| compound | space group | theory | result |
|---|---|---|---|
| Heusler FeRu$_2$Si | - | PBE | unit cell volume (Z = 4) 205.8 Å³; volume per atom 12.86 Å³ |
| ReZnO$_3$ | R$\bar{3}$, No. 148 | GAM | conventional cell volume (hexagonal axes) 325.8 Å³; number of atoms in the cell 30 |
| Sn$_3$V$_4$Zr$_4$Ge | I4mm, No. 107 | PBEsol | volume of the conventional unit cell 441.7 Å³; number of atoms in the cell 24 |
| PbGe$_8$Si$_3$ | P3m1, No. 156 | optB88-vdW | unit cell volume 295.7 Å³; number of atoms in the cell 12 |
| stibnite Sb$_2$S$_3$ | Pnma, No. 62 | r²SCAN+rVV10 | unit-cell volume 494.0 Å³; number of atoms in the cell 20 |
| MoHfN$_2$ | Pnnm, No. 58 | PBEsol | unit cell volume (Z = 2) 85.59 Å³ |
| NaCl-type LuN | - | r²SCAN+rVV10 | volume of the unit cell (8 atoms) 105.4 Å³; volume per atom 13.17 Å³ |
| Tc$_2$TaLu | P4/mmm, No. 123 | r2SCAN | unit cell volume (4 atoms) 69.28 Å³ |